Simulation summary

Ti4SiN3 (R-3m) by r2SCAN with the coupling to phonons -> r2SCAN Sommerfeld coefficient 11.72 mJ/(mol K²)